Simulation summary

At the r²SCAN level, Co3 Ni1 (P63/mmc) shows a μ0H_a (r2SCAN, self-consistent) of -0.4 T, a magnetic hardness parameter κ (self-consistent r2SCAN) of 0.00, a (BH)max upper limit (r2SCAN, self-consistent) of 0 kJ/m³ and a magnetization μ_0M (r2SCAN) of 1.67 T.
At the r²SCAN level, Fe6 Ge2 Mn2 Re1 Sc1 (P3m1) shows a μ0H_a (r2SCAN, self-consistent) of -4.8 T, a magnetic hardness parameter κ (self-consistent r2SCAN) of 0.00, a (BH)max upper limit (r2SCAN, self-consistent) of 0 kJ/m³ and a magnetization μ_0M (r2SCAN) of 1.41 T.